crystal	symmetry	system	method	result
CaIn2TiO6	R3	at 3 GPa	r2SCAN	lowest zone-center optical phonon frequency (negative if imaginary) 131.9 1/cm; average electronic part of the relative permittivity 4.528; mean long-wavelength refractive index 2.128; n_e − n_o -0.081
ZnCsBr3	C2/m	-	r²SCAN+rVV10	modulus of elasticity in shear 6.5 GPa; E 16.9 GPa; Poisson's ratio (μ) 0.29; theoretical density 4.24 g/cm3; bulk modulus B 12.9 GPa; universal anisotropy index (5G_V/G_R + K_V/K_R − 6) 0.57
Rb2Cu(CO3)2	C2/m	-	r2SCAN	C–O nearest-neighbor distance 1.25 Å; Cu–O nearest-neighbor distance 1.94 Å; Rb–O nearest-neighbor distance 2.85 Å
ScCu2Rb2S4	C2/m	-	r2SCAN	principal EFG component V_zz at the Rb site -5.16 ×10²¹ V/m²; EFG asymmetry parameter η at the Rb site 0.12; magnitude of the Rb quadrupole coupling constant 16.7 MHz; frequency of the uppermost Rb NQR line 8.35 MHz; principal EFG component V_zz at the Cu site -4.77 ×10²¹ V/m²; EFG asymmetry parameter η at the Cu site 0.96